First-principles data

## AgGaBr4 (space group C2221)
HSE06 results
calculated least direct gap: 4.13 eV

## C54 titanium disilicide, pressurized to 4 GPa
LDA results
density of states within about 0.2 eV of the Fermi level: 0.355 states/eV per atom

## L10 AuCu (space group P4/mmm), +1% biaxial strain in the (001) plane
PBEsol results
density of states within about 0.2 eV of the Fermi level: 0.311 states/eV per atom
mean Fermi velocity: 11.05 10⁵ m/s
Drude plasma energy (mean over directions): 8.552 eV
Drude plasma energy (in the basal plane): 8.629 eV
Drude plasma energy (along c): 8.395 eV
resistivity times mean free path, ρλ (mean over directions): 7.829 10⁻¹⁶ Ω m²

## BiAlTeO6 (space group P-31c), temperature: 300, carriers: holes, doping: 19
r2SCAN results
mobility of holes at 300 K by AMSET along the second-best axis: 20 cm²/(V s)
share of polar phonons in the pure crystal's scattering of holes at 300 K: 98 %
rate at which polar phonons scatter holes in the pure crystal at 300 K: 106.4 per ps
mobility with 10¹⁹ holes per cm³ at 300 K by AMSET: 43 cm²/(V s)
conductivity with 10¹⁹ holes per cm³ at 300 K by AMSET: 69 S/cm
holes' deformation potential: 3.7 eV